- Ru2PtAl3 (space group Cmmm), (010) surface, 12.6 Å film: GGA-PBEsol work function 4.85 eV